Calculated properties

Mg₃As₂I₁₂ (P2/m, #10); HSE; conventional cell volume 679.5 Å³; number of formula units Z 1
WTiSbAs₃ (C2/m, #12); r²SCAN; cell volume V (24 atoms) 448.1 Å³
Al₈ZnHf₂Mg (Pmm2, #25); r²SCAN; unit-cell volume 200.9 Å³; number of formula units Z 1
NbVCN (P3m1, #156); GGA-PBE; conventional cell volume 40.52 Å³; number of atoms in the cell 4
NiPtLa₂N (P4/mmm, #123); optB86b-vdW; volume of the conventional unit cell (5 atoms) 97.27 Å³; volume per atom 19.45 Å³
SnZnRh (F-43m, #216); rev-vdW-DF2; cell volume V 227.0 Å³; number of atoms in the cell 12; volume per atom 18.91 Å³
Al₆WNb (P4/mmm, #123); GGA-PBEsol; cell volume V 122.0 Å³; number of formula units Z 1
Tc₂SrK₂O₅F₂ (P2₁/m, #11); r²SCAN; unit-cell volume 360.5 Å³; number of atoms in the cell 24